Calculated properties

When ZrFeNiSi2 (zirconium iron nickel silicide) (space group No. 119) is calculated with r2SCAN (remark: metallic, and in good metals electrons carry most of the heat), the K/G is 1.69, the speed of longitudinal sound waves is 6.86 km s⁻¹, the shear sound velocity is 3.94 km s⁻¹, the Debye-averaged speed of sound is 4.38 km s⁻¹, the Debye temp. is 545 K and the theoretical minimum κL is 1.4 W/mK. We ran LDA on KN3 (potassium nitride) (space group No. 166) and found that its frequency of the lowest Γ-point optical mode (negative values denote imaginary frequencies) is 142.7 cm⁻¹. When Rb3TlSb2 (space group Ibam) is calculated with r²SCAN+rVV10, the energy above the convex hull is 28 meV per atom, the E_coh per atom is 2.19 eV atom⁻¹, the density is 4.50 g cm⁻³ and the formation energy E_f calculated with spin–orbit coupling (SOC) is -0.459 eV atom⁻¹. When AgAl2 intermetallic (space group No. 164) is calculated with r2SCAN, the Tc with μ* = 0.10 is 0.12 K and the Tc with μ* = 0.16 is 0.00 K. When Mn2S3 (manganese sulfide) (space group No. 163) is calculated with r2SCAN, the largest sphere-integrated spin magnetic moment is 4.04 Bohr magnetons and the energy of the most stable non-altermagnetic spin configuration with respect to the most stable altermagnetic one is -19 meV per magnetic atom. When Ga2BiSbSe8 (space group No. 65) is calculated with PBEsol, the volume is 26.0 Å3/atom. We ran r2SCAN on neutral V_Sr in SrPd2Si2 (strontium palladium silicide) (space group No. 139) (Sr-rich) and found that its formation energy is 3.59 eV. We ran r²SCAN+rVV10 on Na2CdUTe4 (sodium cadmium uranium telluride) (space group No. 10) and found that its Cd–Te nearest-neighbor distance is 3.02 Å, its U–Te nearest-neighbor distance is 3.06 Å and its Na–Te nearest-neighbor distance is 3.15 Å.